{"compound": "Cu2InGaSe2S2", "space_group": "Fmm2", "system": "-2.25% uniaxial strain along [010]", "method": "r2SCAN", "remark": "without LO-TO splitting", "highest zone-center phonon frequency [cm-1]": 330}
{"compound": "InBN2", "space_group": "P-4m2", "method": "PBEsol", "remark": "without LO-TO splitting", "highest zone-center phonon frequency [cm-1]": 881}
{"compound": "UWB4", "space_group": "Cmmm", "method": "r2SCAN", "remark": "without LO-TO splitting", "highest zone-center phonon frequency [cm-1]": 859}
{"compound": "Na2Te4O9", "space_group": "P-1", "method": "r2SCAN", "remark": "without LO-TO splitting", "highest zone-center phonon frequency [cm-1]": 820}
{"compound": "KScO2", "space_group": "P63/mmc", "system": "on the lattice of KLuO2", "method": "r2SCAN", "remark": "without LO-TO splitting", "highest zone-center phonon frequency [cm-1]": 552}
{"compound": "Li2TaNbO4", "space_group": "P-6m2", "method": "r2SCAN", "remark": "without LO-TO splitting", "highest zone-center phonon frequency [cm-1]": 707}
{"compound": "Nb2W5", "space_group": "R-3m", "system": "+0.5% biaxial strain in the (0001) plane", "method": "r2SCAN", "remark": "without LO-TO splitting", "highest zone-center phonon frequency [cm-1]": 244}
{"compound": "HgTi2O5", "space_group": "Cmcm", "method": "HSE06", "remark": "without LO-TO splitting", "highest zone-center phonon frequency [cm-1]": 982}
{"compound": "Sr2Al6O11", "space_group": "Pnnm", "method": "PBE0", "remark": "without LO-TO splitting", "highest zone-center phonon frequency [cm-1]": 968}
{"compound": "IrZn6", "space_group": "Fm-3m", "method": "PBEsol", "remark": "without LO-TO splitting", "highest zone-center phonon frequency [cm-1]": 252}
{"compound": "Ta4Nb5", "space_group": "I4/mmm", "method": "PET-OMAD-S (machine-learned potential)", "remark": "without LO-TO splitting", "highest zone-center phonon frequency [cm-1]": 172}
{"compound": "KLaSiS4", "space_group": "P21/m", "method": "r²SCAN+rVV10", "remark": "has imaginary modes; without LO-TO splitting", "highest zone-center phonon frequency [cm-1]": 566}